Compound & Symmetry & Case & Theory & Heat of formation [eV atom⁻¹] & lab value \\
\hline
trigonal Th$_{2}$LaH$_{6}$ & P$\bar{3}$m1, no. 164 & - & r2SCAN+rVV10 & -0.65 & - \\
triclinic FeB$_{2}$O$_{4}$ & P$\bar{1}$, no. 2 & - & r2SCAN+U & -2.33 & - \\
tetragonal VNa$_{2}$P$_{2}$ & P$\bar{4}$m2, no. 115 & - & r²SCAN & -0.43 & - \\
hexagonal Li$_{5}$BCH$_{2}$ & P$\bar{6}$m2, no. 187 & - & r²SCAN & -0.31 & - \\
hexagonal tantalum arsenide & P$\bar{6}$2m, no. 189 & - & MACE-MPA-0 (machine-learned potential) & 0.13 & - \\
rhombohedral TiRbTe$_{2}$ & R3m, no. 160 & - & r2SCAN+rVV10 & -0.96 & - \\
Ba2PtO2 & R-3m & - & HSE & -2.00 & - \\
monoclinic lithium chloride monoammoniate & P2$_{1}$, no. 4 & - & r2SCAN+rVV10 & -0.98 & Li(NH3)Cl (phase not stated): formation enthalpy = -121.1 kcal/mol (single crystal) \\
Cr2VO5 & Cc & - & r2SCAN+U & -2.38 & - \\
orthorhombic CuCoFe$_{2}$ & Cmmm, no. 65 & - & GGA-PBEsol & 0.09 & - \\
Cs2ZnTe2 & Ibam & - & r2SCAN+rVV10 & -1.08 & - \\
CsCo2S3 & Cmcm & - & r²SCAN & -0.74 & - \\
Cs3GaWO6 & P1 & no spin & r²SCAN & -2.19 & - \\
Sc3In2AlN6 & P3m1 & - & GGA-PBEsol & -1.17 & - \\
rhombohedral Sn$_{2}$SbTe & R$\bar{3}$m, no. 166 & - & r²SCAN & -0.09 & - \\
wurtzite cadmium telluride & - & - & GGA-PBEsol & -0.38 & CdTe (F-43m): formation enthalpy = -102.6 kJ/mol, or -0.5317 eV/atom (298 K) \\
rhombohedral potassium tetrafluoroferrate(III) & R3m, no. 160 & - & r²SCAN & -2.79 & - \\
trigonal Ti$_{3}$Sr$_{2}$BaO$_{9}$ & P$\bar{3}$m1, no. 164 & - & r²SCAN & -3.44 & - \\
tetragonal InLiI$_{2}$ & I4/mcm, no. 140 & - & r2SCAN+rVV10 & -0.92 & - \\
Ni2Be3Al & P6/mmm & - & r²SCAN & -0.33 & - \\
Ag3W & Fm-3m & - & GGA-PBEsol & 0.83 & - \\
tetragonal Pb$_{2}$Ba$_{3}$O$_{7}$ & I4/mmm, no. 139 & - & r²SCAN & -2.09 & - \\
ThNCl & P4/nmm & - & r2SCAN+D4 & -2.51 & - \\
tetragonal ordered Ba$_{0.2}$Ca$_{0.8}$Te & I4/mmm, no. 139 & - & r2SCAN+rVV10 & -1.91 & - \\